Computed values

| compound | space group | functional | result |
|---|---|---|---|
| Ge4Se3I2 | P-3m1 | r²SCAN+D4 | volume of the unit cell (9 atoms) 239.1 Å³ |
| orthorhombic CaRh2B2 | Fddd, no. 70 | r2SCAN | volume of the unit cell 574.4 Å³; number of atoms in the cell 40 |
| CaCu5-type LaCo5 | P6/mmm, no. 191 | PBEsol | volume of the unit cell 82.50 Å³; number of formula units Z 1 |
| trigonal Al3As2Sb | P3m1, no. 156 | r2SCAN | volume of the unit cell (6 atoms) 150.0 Å³ |
| Mo3S2Te4 | P3m1 | rev-vdW-DF2 | volume of the unit cell 210.6 Å³; number of atoms in the cell 9 |
| tetragonal NaLaRu2O6 | I-42m, no. 121 | SevenNet-0 (machine-learned potential) | volume of the unit cell 240.2 Å³; number of atoms in the cell 20 |
| TaNbV4 | F-43m | MACE-MPA-0 (machine-learned potential) | volume of the unit cell 364.0 Å³; number of atoms in the cell 24 |
| rhombohedral La2Rh3Al | R-3m, no. 166 | PBEsol | volume of the unit cell (hexagonal axes) 334.1 Å³; number of atoms in the cell 18; volume per atom 18.56 Å³ |
| Zn2GaSc3O8 | R-3m | MACE-MPA-0 (machine-learned potential) | volume of the unit cell (hexagonal axes, Z = 3) 500.8 Å³; volume per atom 11.92 Å³ |
| Ga2AlN3 | I-4m2 | r2SCAN | volume of the unit cell 132.6 Å³; number of atoms in the cell 12; volume per atom 11.05 Å³ |
| monoclinic TlAgMnBr5 | C2/c, no. 15 | r²SCAN+U+rVV10 | volume of the unit cell 966.7 Å³; number of formula units Z 4; volume per atom 30.21 Å³ |
| BaIn2 | Imma | r2SCAN | volume of the unit cell 391.1 Å³; number of atoms in the cell 12; volume per atom 32.59 Å³ |
| monoclinic NaLi2N3C3O3 | Cm, no. 8 | PBE | volume of the unit cell 302.4 Å³; number of formula units Z 2; volume per atom 12.60 Å³ |
| monoclinic Al2Si2O7 | C2/m, no. 12 | r2SCAN | volume of the unit cell (22 atoms) 215.1 Å³ |
| orthorhombic Ti2V(PO4)3 | Cmcm, no. 63 | r²SCAN+U | volume of the unit cell (72 atoms) 799.2 Å³ |
| Au2XeSe | P4/nmm | r²SCAN+D4 | volume of the unit cell 296.2 Å³; number of atoms in the cell 8; volume per atom 37.02 Å³ |
| tetragonal Ni12AlAs3 | P4/mmm, no. 123 | SevenNet-0 (machine-learned potential) | volume of the unit cell (16 atoms) 182.3 Å³; volume per atom 11.39 Å³ |
| AlB2-type TiB2 | P6/mmm | WC | volume of the unit cell 25.22 Å³; number of formula units Z 1 |
| trigonal HfZr3STe7 | P3m1, no. 156 | rev-vdW-DF2 | volume of the unit cell (12 atoms) 359.0 Å³ |
| orthorhombic Rb2TlPO4 | Imm2, no. 44 | PBEsol | volume of the unit cell (16 atoms) 298.7 Å³; volume per atom 18.67 Å³ |
| BaCu2O3 | Cmmm | r2SCAN | volume of the unit cell 179.0 Å³; number of atoms in the cell 12; volume per atom 14.92 Å³ |
| cubic Cs2TlScBr6 | Fm-3m, no. 225 | r²SCAN+rVV10 | volume of the unit cell 1512 Å³; number of atoms in the cell 40 |
| tetragonal In3SbSe2 | I4/mmm, no. 139 | r²SCAN+rVV10 | volume of the unit cell (Z = 2) 308.2 Å³ |
| orthorhombic Ag2TeS | Cmc2_1, no. 36 | r2SCAN | volume of the unit cell 398.3 Å³; number of formula units Z 4 |